First-principles data

- a-SiGeOx (Si:Ge = 70:30): r²SCAN+rVV10 (remark: a learned potential made the glass; the cells have voids; this method failed its lab check; its conductivities tend to be low) thermal conductivity at 600 K from Allen-Feldman theory 0.911 W m⁻¹ K⁻¹
- YTa3C4 (Cmmm): r²SCAN average Bader volume per Y atom 11.6 Å3, average Bader volume per Ta atom 11.3 Å3, average Bader volume per C atom 12.7 Å3
- La4CuIn12 (Im-3m): r²SCAN B0 59 GPa
- Cu2CdI3Br (Cm): r²SCAN+rVV10 energy separation between the two highest valence bands 0.00 eV
- Cu2AgZn3 (P4/mmm): r²SCAN shear elastic modulus 34.8 GPa, elastic modulus 95.6 GPa, transverse contraction ratio 0.37, volumetric mass density 8.86 g cm⁻³, bulk modulus (K) 124 GPa, universal anisotropy index A^U 9.9
- LaMg6Ge2 (P4/mmm), (102) surface: r²SCAN vacuum work function 3.51 eV
- AgPO3 (silver(I) metaphosphate) (P21/c), vacancy-mediated Ag self-diffusion, ion charge: 1, path: the easiest that leads in all three directions: r²SCAN on a learned potential's paths migration energy for three-dimensional diffusion 0.71 eV
- LaAlO3 (11-20) [R-3c]/TiNiSn (110) [F-43m] interface: r²SCAN+rVV10 with HSE06 band edges barrier height for holes going from LaAlO3 to TiNiSn -3.73 eV, barrier height for electrons going from TiNiSn to LaAlO3 0.915 eV